Q: What does r²SCAN give for PrPdSn (Pnma)?
A: The bulk modulus is 88 GPa.

Task: estimate the HSE result for a complex of a N vacancy and Al replacing Si in sinoite (Si2N2O) (remark: Al_Si–v_N(+2) can rearrange into a lower defect; Al_Si–v_N can rearrange into a lower defect).
Answer: transition level above valence band (+2/0) 0.96 eV and transition level below conduction band (+2/0) 5.65 eV

Task: estimate the r²SCAN+rVV10 result for UBi (R-3m).
Answer: bulk modulus 58 GPa

Q: What does r²SCAN+U give for Mn3Cr3Te2O16 (P1)?
A: The other spins edge below the valence band top is 1.75 eV and the other spins edge above the conduction band bottom is 1.23 eV.

Task: estimate the r²SCAN shifted to the HSE06 gap result for Pd(PO4)(OH) (P-1).
Answer: calculated onset above band gap 0.22 eV, onset of direct absorption at 10 per μm 3.05 eV, direct absorption at 589 nm 0.00 per μm and efficiency of an ideal solar cell 0.5 μm thick by direct absorption 9.5 %

Q: What does r²SCAN+rVV10 give for Y6Te3SeS2 (C2/m)?
A: The states at Fermi level with spin-orbit coupling is 0.30 per eV per atom.

Q: What does r²SCAN+rVV10 give for KPbTbCl6 (P-31c)?
A: The hole mass (in the ab plane) is 12 m_e and the hole mass (along c) is 14 m_e.

Q: What does r²SCAN+D3(BJ)-ATM give for CsKLi2ZrSe4 (P2)?
A: The mean electronic relative permittivity is 3.779 and the long-wavelength refractive index (mean over directions) is 1.944.

Task: estimate the r²SCAN result for RbTl4F5 (I4/m).
Answer: electron density of states mass 1.9 m_e, effective density of conduction states at 300 K 6.7e+19 per cm³, distance to the next conduction band 0.56 eV, hole mass 0.95 m_e, hole density of states mass 2.9 m_e and effective density of valence states at 300 K 1.2e+20 per cm³

Q: What does rVV10 give for C16H4Cl4N4 (P-1) (at 1.5 GPa)?
A: The mean electron mass is 1.84 electron masses.

Q: What does HSE give for CsEu(CO3)2 (C2/c)?
A: The calculated band gap is 2.6 eV.

Task: estimate the r²SCAN+rVV10 with HSE06 band edges result for F replacing S in ordered CdTe0.75S0.25 (Pmm2) (optimal growth conditions for forming the defect).
Answer: formation energy with Fermi level in mid gap 0.98 eV

Q: What does r²SCAN+rVV10 with HSE06 band edges give for Al replacing Ge in BaCu2GeSe4 (P3_121) (optimal growth conditions for forming the defect)?
A: The formation energy with Fermi level at valence band top (charge 0) is 0.70 eV and the formation energy with Fermi level at valence band top (charge -1) is 0.76 eV.

Task: estimate the r²SCAN result for ZnGaPS (R3m).
Answer: quadrupole coupling size (S) 4.84 MHz and highest NQR line (S) 2.42 MHz

Q: What does r²SCAN+rVV10 shifted to the HSE06 gap give for C12H12Cl2N2O3 (P-1)?
A: The refractive index at 589 nm (at 48° from b) is 1.54, the refractive index at 589 nm (at 40° from a) is 1.81 and the refractive index at 589 nm (at 20° from c) is 2.46.

Q: What does r²SCAN+U+rVV10 give for RbMgMnBr5 (C2/c)?
A: The mean spins with what they induce (Mn) is 5 μB.

Task: estimate the r²SCAN result for AgCu2Al (P4/mmm).
Answer: density of states within about 0.2 eV of the Fermi level 0.258 states/eV per atom and mean Fermi velocity 11.26 10⁵ m/s

Task: estimate the r²SCAN with HSE06 band edges result for interstitial O in Ba3Zr2O7 (I4/mmm) (remark: further charges may be stable).
Answer: transition level above valence band (+2/0) 0.09 eV, transition level below conduction band (+2/0) 4.60 eV, transition level above valence band (0/-2) 2.48 eV and transition level below conduction band (0/-2) 2.20 eV

Task: estimate the r²SCAN result for the (110) facet of Pt3Ga (I4/mcm) (half a layer of Pt termination above Pt).
Answer: work function 5.1 eV

Task: estimate the SCAN+rVV10 result for Ta3FeCo7Sn (R3m) (6 GPa).
Answer: net moment 0.8 μB per atom

Q: What does HSE give for MgGa2S4 (Pnma)?
A: The calculated least direct gap is 2.93 eV.

Task: estimate the r²SCAN result for La3Cu2Ag4 (C2/m).
Answer: width of hyperbolic range 0.00 eV and mean interband ε2 from 800 to 2500 nm 41

Q: What does r²SCAN give for Y3Pd2Sn3 (P-62m)?
A: The absorption of a small sphere in water (400 to 700 nm) is 18 μm²/μm³ and the absorption of a small sphere in water (700 to 1350 nm) is 4.9 μm²/μm³.

Q: What does r²SCAN give for Er5Mg24 (I-43m)?
A: The shear modulus is 24.1 GPa, the Young's modulus is 60.8 GPa, the Poisson ratio is 0.26, the density is 3.37 g/cm³, the hydrostatic bulk modulus is 42.5 GPa and the universal anisotropy index is 0.29.

Q: What does r²SCAN give for ScV2O4 (I4_1/amd)?
A: The nearest neighbours (Sc–O) is 1.98 Å and the nearest neighbours (V–O) is 2.06 Å.

Task: estimate the RPA+ on HSE06's orbitals result for Pt diffusing interstitially in 3C-SiC (neutral) (remark: this method missed its lab check).
Answer: migration barrier (in all three dimensions) 2.26 eV

Task: estimate the r²SCAN result for Rb3B4C32 (P2/m).
Answer: density 1.99 g/cm³, energy above competing phases 21 meV/atom, cohesive energy 7.01 eV/atom and states at Fermi level 0.08 per eV per atom

Task: estimate the r²SCAN+rVV10 shifted to the HSE06 gap result for Cs2AuBr7 (I4/mmm).
Answer: calculated onset above band gap 0.12 eV, onset of direct absorption at 10 per μm 2.08 eV, direct absorption at 589 nm 11 per μm and efficiency of an ideal solar cell 0.5 μm thick by direct absorption 21.2 %

Q: What does r²SCAN+rVV10 give for GdCuZn2 (Cmcm)?
A: The density is 8.48 g/cm³, the energy above competing phases is 14 meV/atom, the cohesive energy is 3.27 eV/atom and the states at Fermi level is 0.48 per eV per atom.

Q: What does r²SCAN give for CaZrO3 (R-3)?
A: The mean electron mass is 2.70 electron masses.

Q: What does r²SCAN give for the (110) facet of SrMg4Ge2 (P4_2/mnm) (half a layer of Mg termination above Mg2Ge)?
A: The work function is 3.4 eV.

Q: What does r²SCAN give for LiTl3Zr3S8 (R-3m)?
A: The electron mass (in the ab plane) is 0.68 m_e and the electron mass (along c) is 2.1 m_e.